Computed values

| Compound | Symmetry | Theory | Result |
|---|---|---|---|
| Sr3Ga3Al2 | Pnma | r²SCAN | volume 26.3 A^3/atom |
| Cs5AuO2Te | P4/mmm | GGA-PBEsol | bulk modulus K 20 GPa |